First-principles data

We ran MACE-MPA-0 (machine-learned potential) on trigonal Pd₂AuNiSn₄ (P3̄m1) and found that its bulk modulus is 87 GPa. When alpha-tin(II) selenide (Pnma) ([100] axis strained uniaxially by +1.6%) is calculated with r2SCAN+rVV10, the energy relative to the unstrained cell is 0.933 meV/atom and the uniaxial stress, positive in tension is 0.677 GPa. When monoclinic Ag₂TeS₃ (Cc) is calculated with DFT-r2SCAN, the energy above hull is 0.0 meV/atom, the cohesive energy is 2.90 eV/atom, the density is 5.14 g/cm³ and the formation energy with spin-orbit coupling is -0.083 eV/atom. When Li on Ca's site in Ca2MgAs2 (Cmc21) (site 4a at 0 0.03 0) is calculated with DFT-HSE06, the transition level above valence band (0/-1) is 0.04 eV and the transition level below conduction band (0/-1) is 1.86 eV. We ran r2SCAN+rVV10 on bismuth (011̄2)/BaZrN₂ (001) and found that its shortest distance across is 2.21 Å and its interface dipole is 1.91 eV. When Pm2GeCl2 (R-3m) is calculated with r2SCAN+rVV10, the electron mass (in the ab plane) is 0.22 m_e and the electron mass (along c) is 3.2 m_e. When Gd2Si2O7 (P41212) is calculated with DFT-r2SCAN, the magnetic moment is 0.00 μB per atom. When Sc4GaC2As (P-6m2) is calculated with DFT-r2SCAN, the states at the Fermi level per eV per atom of its element (Sc 3d) is 0.20, the states at the Fermi level per eV per atom of its element (Ga 4s) is 0.057, the states at the Fermi level per eV per atom of its element (Ga 4p) is 0.57, the states at the Fermi level per eV per atom of its element (C 2p) is 0.036, the states at the Fermi level per eV per atom of its element (As 4s) is 0.009 and the states at the Fermi level per eV per atom of its element (As 4p) is 0.44.